PBEsol+DMFT run on γ′-Co3Ti finished: linear specific heat coefficient γ = 22.828 mJ/(mol K²)
r2SCAN run on HfUCa2N4 (P2/m) finished: energy above hull (E_hull) = 31 meV atom⁻¹, atomization energy per atom = 6.06 eV/atom, total density of states (TDOS) at EF = 0.27 per eV per atom, bare Sommerfeld coefficient = 5.04 mJ/(mol K²), density = 8.19 g/cm³, formation energy with SOC = -1.680 eV/atom
r2SCAN run on Mn2Pt9Sn (P4/mmm) finished: energy above hull (E_hull) = 10 meV atom⁻¹, atomization energy per atom = 5.53 eV/atom, total density of states (TDOS) at EF = 0.70 per eV per atom, bare Sommerfeld coefficient = 19.7 mJ/(mol K²), density = 17.81 g/cm³, formation energy with SOC = -0.436 eV/atom
r2SCAN run on Al12IrMg16 (Cm) finished: energy above hull (E_hull) = 37 meV atom⁻¹, atomization energy per atom = 2.76 eV/atom, total density of states (TDOS) at EF = 0.34 per eV per atom, bare Sommerfeld coefficient = 23.2 mJ/(mol K²), density = 2.70 g/cm³, formation energy with SOC = -0.078 eV/atom
PBEsol+DMFT run on HfV2Ga4 (I4/mmm) finished: linear specific heat coefficient γ = 6.615 mJ/(mol K²)
r2SCAN run on MnMoSi (P-62m) finished: energy above hull (E_hull) = 0.0 meV atom⁻¹, atomization energy per atom = 4.89 eV/atom, total density of states (TDOS) at EF = 0.33 per eV per atom, bare Sommerfeld coefficient = 2.31 mJ/(mol K²), density = 7.33 g/cm³
r2SCAN run on Pt8MoV2 (C2/m) finished: energy above hull (E_hull) = 50 meV atom⁻¹, atomization energy per atom = 5.93 eV/atom, total density of states (TDOS) at EF = 0.71 per eV per atom, bare Sommerfeld coefficient = 18.4 mJ/(mol K²), density = 17.8 g/cm³, formation energy with SOC = -0.423 eV/atom
PBEsol+DMFT at 600 K with a fixed double counting run on Ni2HfB2 (I4/mmm) finished: magnetic-ion contribution to the states at the poorer edge of the DMFT gap (0 if there is no gap or a wide band sets it) = 0.00 %, electronic heat capacity coefficient by DMFT = 6.30 mJ/(mol K²)
PET-OMAD-S (machine-learned potential) run on Ti2Ru (I4/mmm) finished: minimum optical phonon frequency ω_min at the Γ point (imaginary modes negative) = 197.2 cm⁻¹, linear CTE α_avg (300 K) = 9.216 ppm/°C, α⊥c(300 K) = 8.561 ppm/°C, linear thermal expansion coefficient parallel to the c axis at 300 K = 10.53 ppm/°C, Grüneisen parameter at 300 K = 1.678, Cp at 300 K = 69.75 J/(mol K)
r2SCAN run on A15 PtTa3 finished: energy above hull (E_hull) = 0.0 meV atom⁻¹, atomization energy per atom = 7.85 eV/atom, total density of states (TDOS) at EF = 1.23 per eV per atom, bare Sommerfeld coefficient = 11.56 mJ/(mol K²), density = 17.8 g/cm³, formation energy with SOC = -0.479 eV/atom
r2SCAN run on metallic silver (Ag) (R-3m) finished: energy above hull (E_hull) = 0.0 meV atom⁻¹, atomization energy per atom = 2.87 eV/atom, total density of states (TDOS) at EF = 0.27 per eV per atom, bare Sommerfeld coefficient = 0.64 mJ/(mol K²), density = 10.35 g/cm³ [experimental value: Ag (Fm-3m): cohesive energy = 284.9 kJ/mol (heat of sublimation), density = 10.5 g/cm³ (pure); Ag (fcc, Fm-3m): Sommerfeld coefficient = 0.65 mJ/(mol K²)]
PBEsol+DMFT run on divanadium nitride (V2N) (I41/amd) finished: linear specific heat coefficient γ = 9.462 mJ/(mol K²)
r2SCAN+rVV10 run on non-crystalline Al25.1Hf11.7Si5O32.6N25.6 (remark: a learned potential made the glass) finished: vibrational entropy at 300 K = 1.79 k_B per atom, zero-point energy (ZPE) = 87.0 meV atom⁻¹
r2SCAN run on Al4Pt3PdBa2 (P-4m2) finished: energy above hull (E_hull) = 60 meV atom⁻¹, atomization energy per atom = 4.87 eV/atom, total density of states (TDOS) at EF = 0.53 per eV per atom, bare Sommerfeld coefficient = 12.5 mJ/(mol K²), density = 8.47 g/cm³, formation energy with SOC = -0.897 eV/atom
PBEsol+DMFT run on Ti2FeSi2 (P4/mbm) finished: linear specific heat coefficient γ = 18.160 mJ/(mol K²)
a learned potential, harmonic, on a structure that the potential relaxed and DFT didn't run on ZnSnF4 (Cmc21) finished: upper-to-lower edge frequency ratio of the lowest phonon band gap (machine-learning potential, 1 if no gap) = 1, zero-point vibrational energy (ZPVE) from a machine-learning interatomic potential = 42.0 meV atom⁻¹, vibrational entropy at 298 K from a machine-learning potential = 174.6 J/(mol K)